DFT results

crystal; space group; functional; result
monoclinic Ag2Sn2SiGe3Te8; C2/m, #12; r²SCAN; "unit cell volume 860.6 Å³; number of formula units Z 2"
cubic BaPdGe; P213, #198; MACE-MPA-0 (machine-learned potential); "unit cell volume 325.7 Å³; number of atoms in the cell 12"
ilmenite-type cadmium titanate; -; vdW-DF3-opt2; "unit cell volume (hexagonal axes) 355.8 Å³; number of atoms in the cell 30"
orthorhombic BaSrHfS4; Cmmm, #65; HISS; unit cell volume (Z = 4) 743.0 Å³